Calculated properties

Task: estimate the r2SCAN + spin-orbit coupling result for electron transport in Al1 Cu1 Mg14 O16 [Pmmm].
Answer: highest power factor over relaxation time (300 K) 2.6 ×10¹⁰ W/(m K² s), highest power factor over relaxation time (600 K) 7.0 ×10¹⁰ W/(m K² s) and highest power factor over relaxation time (900 K) 13 ×10¹⁰ W/(m K² s)

Task: estimate the r2SCAN + spin-orbit coupling result for electron transport in Cr2 O8 Pb1 Tl2 [R-3m].
Answer: highest power factor over relaxation time (300 K) 7.5 ×10¹⁰ W/(m K² s), highest power factor over relaxation time (600 K) 15 ×10¹⁰ W/(m K² s) and highest power factor over relaxation time (900 K) 24 ×10¹⁰ W/(m K² s)

Task: estimate the HSE06 + spin-orbit coupling result for electrons in ThGa2 [I41/amd].
Answer: highest power factor over relaxation time (300 K) 69 ×10¹⁰ W/(m K² s), highest power factor over relaxation time (600 K) 140 ×10¹⁰ W/(m K² s) and highest power factor over relaxation time (900 K) 160 ×10¹⁰ W/(m K² s)

Q: What does HSE06 + spin-orbit coupling give for p-type conduction in ordered Sr0.2Ca0.8Se [C2/m]?
A: The highest power factor over relaxation time (300 K) is 5.7 ×10¹⁰ W/(m K² s), the highest power factor over relaxation time (600 K) is 15 ×10¹⁰ W/(m K² s) and the highest power factor over relaxation time (900 K) is 26 ×10¹⁰ W/(m K² s).

Q: What does HSE give for electron transport in Ho1 Li1 O2 [P2_1/c]?
A: The highest power factor over relaxation time (300 K) is 2.8 ×10¹⁰ W/(m K² s), the highest power factor over relaxation time (600 K) is 7.8 ×10¹⁰ W/(m K² s) and the highest power factor over relaxation time (900 K) is 14 ×10¹⁰ W/(m K² s).

Task: estimate the r2SCAN + spin-orbit coupling result for holes in HfNi3 [R-3m] (remark: The undoped crystal's own electrons and holes change the coefficient by 10 μV/K or more up to 10²¹ per cm³ at 300 K, up to 10²¹ at 600 K and up to 10²¹ at 900 K, and the second set's often at heavier doping and lower temperature too. Those values, of which some even have their sign reversed, hang on the overlap, and on giving electrons and holes the same relaxation time. HSE06 gives these bands no gap).
Answer: highest power factor over relaxation time (600 K) 0.32 ×10¹⁰ W/(m K² s) and highest power factor over relaxation time (900 K) 0.86 ×10¹⁰ W/(m K² s)

Task: estimate the r2SCAN + spin-orbit coupling result for electron transport in Hf1 S1 Se1 [P3m1] (remark: The undoped crystal's own electrons and holes change the coefficient by 10 μV/K or more up to 10¹⁸ per cm³ at 900 K, and the second set's often at heavier doping and lower temperature too. Those values hang on the gap, and on giving electrons and holes the same relaxation time. r2SCAN usually makes a gap too narrow. HSE06 gives these bands a gap of 1.28 eV).
Answer: highest power factor over relaxation time (300 K) 29 ×10¹⁰ W/(m K² s), highest power factor over relaxation time (600 K) 76 ×10¹⁰ W/(m K² s) and highest power factor over relaxation time (900 K) 120 ×10¹⁰ W/(m K² s)

Task: estimate the r2SCAN + spin-orbit coupling result for p-type conduction in B1 N1 [P-6m2].
Answer: highest power factor over relaxation time (300 K) 26 ×10¹⁰ W/(m K² s), highest power factor over relaxation time (600 K) 57 ×10¹⁰ W/(m K² s) and highest power factor over relaxation time (900 K) 89 ×10¹⁰ W/(m K² s)